According to r2SCAN meta-GGA, the (001) surface of GdAl in Cmcm (ending in half a plane of Al over Gd2Al) has a mean in-plane tensile surface stress of 0.3 N/m.

At the r2SCAN meta-GGA level, a (1110)-oriented Zn$_5$TeSe$_4$ surface in I-4m2 (outermost layer Zn$_5$TeSe$_4$, subsurface Zn$_5$TeSe$_4$) shows a mean in-plane tensile surface stress of 0.4 N/m.

According to r²SCAN+rVV10, a (0 0 1)-oriented Sn$_2$AgYSe$_4$ surface in P2/m (outermost layer a half layer of Sn, subsurface 2 Se) has a mean in-plane tensile surface stress of 0.4 N/m.

According to r2SCAN meta-GGA, a (10-10)-oriented hexagonal plutonium trihydride surface in P6$_3$/mmc (outermost layer a half layer of H, subsurface PuH$_2$) has a mean in-plane tensile surface stress of 0.8 N/m.